MACE-MPA-0+D3(BJ) (machine-learned potential) run on Bi2SeTe2 [R3m] finished: unit cell volume (hexagonal axes, Z = 3) = 481.7 Å³
PBE run on orthorhombic magnesium germanium nitride finished: volume of the conventional unit cell = 193.5 Å³, number of atoms in the cell = 16
r2SCAN run on La3Y5O12 (lanthanum yttrium oxide) [Pm] finished: volume of the conventional unit cell (20 atoms) = 278.8 Å³
r2SCAN run on ZrCo4Al8 intermetallic [I4/mmm] finished: volume of the unit cell = 351.8 Å³, number of formula units Z = 2, volume per atom = 13.53 Å³
r2SCAN run on YNi3Sn2 intermetallic [P6/mmm] finished: cell volume V (Z = 3) = 311.4 Å³
PET-OMat-S (machine-learned potential) run on Na3NbSe2Te2 [Fmm2] finished: volume of the conventional unit cell = 960.2 Å³, number of formula units Z = 4
r2SCAN run on cubic potassium metaaluminate finished: unit cell volume (32 atoms) = 509.1 Å³
r2SCAN+U run on Mn2O(CO3) [Cc] finished: conventional cell volume = 338.0 Å³, number of atoms in the cell = 28